| Crystal | Space group | Method | Result |
|---|---|---|---|
| PdNiGaAs | Pmn21 | PBEsol | cell volume 116.9 Å³; number of atoms in the cell 8; volume per atom 14.62 Å³ |
| IrRhSi2 | P21/m | PBEsol | unit-cell volume 110.5 Å³; number of atoms in the cell 8 |
| tetragonal Ru₄Co₅ | #139 | r2SCAN+rVV10 | volume of the conventional unit cell 220.2 Å³; number of atoms in the cell 18 |
| tetragonal MgBeH₄ | #82 | r2SCAN | cell volume (Z = 2) 132.6 Å³; volume per atom 11.05 Å³ |
| triclinic Ge₂Sn₃SiC₆ | #1 | r2SCAN | unit-cell volume 167.1 Å³; number of formula units Z 1 |
| Ba2CaSeO6 | Fm-3m | HSE06 | unit cell volume (40 atoms) 548.1 Å³ |
| orthorhombic SrZn₂Si₂N | #69 | HSE06 | unit cell volume (24 atoms) 418.2 Å³ |
| rhombohedral Sc₂Rh₄ZnSn | #166 | PBEsol | unit-cell volume (hexagonal axes) 366.3 Å³; number of atoms in the cell 24 |
| monoclinic HfZrTi₂O₈ | #5 | PBEsol | unit-cell volume 305.3 Å³; number of formula units Z 2 |
| monoclinic Ca₄Zn₂N₂BiSb | #6 | HSEsol | unit cell volume (10 atoms) 217.0 Å³ |
| Sc3Al3WO12 | R3 | CHGNet 0.3.0+D3(BJ) (machine-learned potential) | volume of the conventional unit cell (hexagonal axes, Z = 3) 590.0 Å³ |
| tetragonal Li₃Mo₂Al₅ | #123 | PBE | cell volume (10 atoms) 152.8 Å³ |
| ZrOSe | P4/nmm | OFR2 | volume of the unit cell (6 atoms) 88.41 Å³; volume per atom 14.74 Å³ |
| K2NaAlP2 | Ibam | r2SCAN+rVV10 | unit cell volume (24 atoms) 591.8 Å³ |
| tetragonal RbMgCsF₄ | #107 | rev-vdW-DF2 | volume of the conventional unit cell 251.1 Å³; number of atoms in the cell 14 |
| tetragonal Pb₅Au₂O₈ | #139 | SG4 | unit cell volume 466.2 Å³; number of formula units Z 2; volume per atom 15.54 Å³ |